Simulation summary

Li3Mn2NbO6 [C2/m, monoclinic] | r2SCAN+U | unit cell volume: 242.2 Å³ | number of atoms in the cell: 24
LaAl2Zn2 [P-3m1, trigonal] | PBE+D3(BJ) | unit cell volume (Z = 1): 110.5 Å³
Xe [Fm-3m] | rev-vdW-DF2 | unit cell volume (4 atoms): 239.5 Å³
Sc11W12MoO48 [P2/m, monoclinic] | r2SCANh | unit cell volume (Z = 1): 833.8 Å³ | volume per atom: 11.58 Å³
Ba6MoWO12 [R-3] | HSE06 | unit cell volume (hexagonal axes): 1098 Å³ | number of atoms in the cell: 60
CuInW2O8 [C2/c, monoclinic] | PET-OMAD-S (machine-learned potential) | unit cell volume (48 atoms): 553.5 Å³
Li2CdSnTe4 [I-4, tetragonal] | HSE06 | unit cell volume: 531.8 Å³ | number of atoms in the cell: 16 | volume per atom: 33.24 Å³
AgPb3BiTe5 [R3m, rhombohedral] | r2SCAN+rVV10 | unit cell volume (hexagonal axes): 966.6 Å³ | number of atoms in the cell: 30 | volume per atom: 32.22 Å³